DFT results

LDA gives Nd2CuO4 in I4/mmm (remark: other calculations of this phase find no net moment) a magnetic moment per formula unit of 5.62 μB.
r2SCAN+rVV10 predicts that Dy2CN3Cl in Cmmm, orthorhombic (remark: 4f moments left out) has a magnetic moment per formula unit of 0.00 μB.
r2SCAN+U gives Fe3AsO6 in Cm a magnetic moment per formula unit of 0.00 μB.
GGA-PBEsol predicts that Ag8CuCo in Cmmm, orthorhombic (remark: not the ground state) has a magnetic moment per formula unit of 1.31 μB.
r2SCAN+D4 gives POF3 (phosphoryl fluoride) in P21/c, monoclinic a magnetic moment per formula unit of 0.00 μB.
PBEsol+SOC gives Co2Zr5SiGe3 in P3m1, trigonal (remark: another spin order may be lower) a magnetic moment per formula unit of 0.83 μB.
GGA-PBE gives CoNiAl2 in Pmmm (remark: another spin order may be lower) a magnetic moment per formula unit of 0.56 μB.
r²SCAN predicts that YLiSbAs in P4/nmm, tetragonal has a magnetic moment per formula unit of 0.00 μB.
r²SCAN predicts that CdSr2TeO6 in P21/c, monoclinic has a magnetic moment per formula unit of 0.00 μB.
r2SCAN+rVV10 gives AlInO3 in P21/c, monoclinic a magnetic moment per formula unit of 0.00 μB.
HSE gives InGa3N4 in Pmn21 a magnetic moment per formula unit of 0.00 μB.
rev-vdW-DF2 gives MnSSe in P2/m (remark: another spin order may be lower) a magnetic moment per formula unit of 2.70 μB.
r²SCAN predicts that Ta7Si in P4/mbm, tetragonal has a magnetic moment per formula unit of 0.00 μB.
r²SCAN predicts that Ni4MnZr in F-43m, cubic has a magnetic moment per formula unit of 5.11 μB.
HSE gives CuY3SiSe7 in P63, hexagonal a magnetic moment per formula unit of 0.00 μB.
r²SCAN predicts that NiRh6Al5 in Cmmm has a magnetic moment per formula unit of 0.00 μB.
r2SCAN+rVV10 predicts that Cs3InGe3Cl12 in R3m has a magnetic moment per formula unit of 0.00 μB.
r²SCAN gives Ni2SrGe2O8 in P-3c1, trigonal a magnetic moment per formula unit of 0.00 μB.
r2SCAN+rVV10 gives MnTaS4 in P2/m, monoclinic a magnetic moment per formula unit of 3.85 μB.
PBE+U predicts that Ni16Gd6Ge7 in Fm-3m, cubic (remark: another spin order may be lower) has a magnetic moment per formula unit of 44.11 μB.
r²SCAN predicts that CdCu2SiSeS3 in Pmn21, orthorhombic has a magnetic moment per formula unit of 0.00 μB.
r²SCAN predicts that Na2Ta7Nb2C9 in I4/mmm has a magnetic moment per formula unit of 0.00 μB.
r²SCAN gives IrTi4RhGa2Li4O16 in P21, monoclinic a magnetic moment per formula unit of 0.00 μB.
r2SCAN+rVV10 predicts that HgGe4Te5 in P3m1 has a magnetic moment per formula unit of 0.00 μB.